Formula & Space group & Method & Sommerfeld coefficient γ [mJ/(mol K²)] \\
\hline
CaAc3P2Te2 & R-3m & PBEsol with the coupling to phonons & 4.02 \\